According to DFT-r2SCAN, Fe6CoGe in Fm-3m has a volume per atom of 12.0 Å3/atom.
At the r2SCAN+rVV10 level, Y3SiTe2 in Immm shows an optical dielectric constant (real part, 633 nm) of 7.8 and an imaginary dielectric function ε<sub>2</sub>(633 nm) of 9.2.